Simulation summary

PBEsol run on Mg4CdZnO6 (space group P-3m1, no. 164) finished: volume of the conventional unit cell (Z = 1) = 120.1 Å³
r²SCAN+rVV10 run on Hg2ZnS3 (space group Pc, no. 7) finished: volume of the conventional unit cell (Z = 2) = 271.0 Å³
PET-OMat-S (machine-learned potential) run on GaBAsSb (space group R3m) finished: volume of the unit cell (hexagonal axes, Z = 3) = 246.0 Å³
r2SCAN run on La5NiGa2 (space group Pbam) finished: unit-cell volume = 464.5 Å³, number of atoms in the cell = 16